First-principles data

PET-OMat-S (machine-learned potential) gives tetragonal Nb2 Ni1 Os1 Sn2 (#122) a volume of the conventional unit cell (Z = 4) of 466.2 Å³.
r2SCAN+rVV10 gives monoclinic Ga1 S3 Te1 (#14) a volume of the conventional unit cell (Z = 4) of 502.6 Å³ and a volume per atom of 25.13 Å³.
HSE06+D3 predicts that C10H8N2 (P21/c) has a volume of the conventional unit cell of 420.5 Å³ and a number of formula units Z of 2.
r²SCAN predicts that K2PdF3Cl (Amm2) has a volume of the conventional unit cell (14 atoms) of 276.4 Å³ and a volume per atom of 19.74 Å³.